Formula & Symmetry & Case & Functional & Seebeck coefficient at 900 K (doping 1e+18 per cm³) [μV/K] & Seebeck coefficient at 900 K (doping 1e+19 per cm³) [μV/K] & Seebeck coefficient at 900 K (doping 1e+20 per cm³) [μV/K] & Seebeck coefficient at 900 K (doping 1e+21 per cm³) [μV/K] \\
\hline
ZnP & Pbca & electrons & HSE06 with spin–orbit coupling & -674 & -476 & -282 & -113 \\